First-principles data

According to GW (G0W0@r²SCAN), SiAsS3 (C2/m) has a calculated band gap of 2.65 eV.
At the r²SCANh level, Ga2GeTe (I-42d, no. 122) shows a calculated band gap of 1.18 eV.
According to HSE06, K2Cu2NpSe4 (C2/m, no. 12) has a calculated band gap of 1.22 eV.
According to HSE06, ZnGaPS (Pmn2_1, no. 31) has a calculated band gap of 2.85 eV.
According to HSE06, SrCa2VF8 (P2/m, no. 10) has a calculated band gap of 3.60 eV.
According to r²SCAN, La3YO6 (P-3m1, no. 164) has a calculated band gap of 3.98 eV.
According to r²SCAN+U, LiVHP3O10 (P2/c, no. 13) has a calculated band gap of 1.73 eV.
According to QSGW, Mg2TeSe (R3m) has a calculated band gap of 4.01 eV.
At the HSE06 level, CaZnSn(10-10) surface (P6_3mc, no. 186) (16.0 Å film) shows a calculated band gap of 0.00 eV.
At the HSE06 level, MgFeRhO4 (P4_122, no. 91) shows a calculated band gap of 2.75 eV.
According to r²SCAN, V2W10N13 (Pmm2, no. 25) has a calculated band gap of 0.00 eV.
According to r²SCAN+U, KNiAl2(PO4)3·2H2O (C2/c, no. 15) has a calculated band gap of 4.73 eV.